First-principles data

formula & symmetry & system & functional & remark & result \\
\hline
triclinic Sr2MnN3 & P-1 & calculated at 600 K & DFT-r2SCAN & - & median free path (heat carriers) 14 nm; median speed (heat carriers) 3.0 km/s; median lifetime (heat carriers) 3.9 ps \\
alpha-quartz GeO2 & P3121 & H_i defect & DFT-HSE06 & - & net spin moment (charge +1) 0 μB \\
hexagonal NbC8 & P6/mmm & - & DFT-r2SCAN & - & density 3.72 g/cm³; energy above competing phases 471 meV/atom; cohesive energy 7.15 eV/atom; states at Fermi level 0.19 per eV per atom \\
triclinic C16H12BrNO3 & P-1 & - & r²SCAN+rVV10 & - & mean Bader charge (C) 0.20 e; mean Bader charge (H) 0.16 e; mean Bader charge (O) -1.20 e; mean Bader charge (N) -1.36 e; mean Bader charge (Br) -0.09 e \\
monoclinic CaMnTi(PO4)3 & Cc & - & r²SCAN+U & - & hole mass (at 5° from the normal to the bc plane) 1.4 m_e; hole mass (at 5° from c) 3.4 m_e; hole mass (along b) 3.5 m_e \\
Pb5O4(SO4) & P21/c & Mn on Pb's site, site 4e at 0.38 0.06 0.62 & r²SCAN with HSE06 band edges & further charges may be stable & zero phonon line (electron capture at charge +1) 2.22 eV; relaxation energy (electron capture at charge +1) 1.30 eV; mean phonon energy (electron capture at charge +1) 59 meV; classical barrier to nonradiative capture (electron capture at charge +1) 0.16 eV; emission peak if radiative (electron capture at charge +1) 0.91 eV; emission width at 300 K (electron capture at charge +1) 0.72 eV \\
monoclinic Zn3Mn2Si4O14 & C2/c & - & r²SCAN+U & - & energy above hull 82 meV/atom; density 4.09 g/cm³ \\
D1a WNi4 & - & W 4f XPS peak, reference: tungsten, in space group 229 & DFT-r2SCAN & - & binding energy from the Fermi level 31.43 eV; binding energy shift 0.03 eV; initial state part of the shift 0.20 eV; screening part of the shift -0.18 eV \\
monoclinic BaPt2S4 & P21/m & calculated at 300 K & DFT-r2SCAN & - & lattice thermal conductivity 3.0 W/(m K); isotopically pure lattice thermal conductivity 3.0 W/(m K); lattice thermal conductivity in 100 nm grains 2.1 W/(m K); lattice thermal diffusivity 1.8 mm²/s; isochoric heat capacity 1.64 MJ/(m³ K); heat capacity weighted anharmonic linewidth percent of frequency 1.6 \\
rhombohedral ordered Hf0.75Ti0.25C & R-3m & double counting: fixed, bands: r2scan, kelvin: 600 & r²SCAN+DMFT at 600 K with a fixed double counting, paramagnetic & - & paramagnet's gap by DMFT 0.0 eV; mass enhancement by DMFT 1.01 \\
K2CrH5 & P4/mmm & - & DFT-r2SCAN & - & formation energy -0.26 eV per atom \\
monoclinic AgAsSe3F6 & C2/m & - & r²SCAN+rVV10 & - & highest phonon frequency 718 cm-1; highest longitudinal phonon frequency at gamma 716 cm-1 \\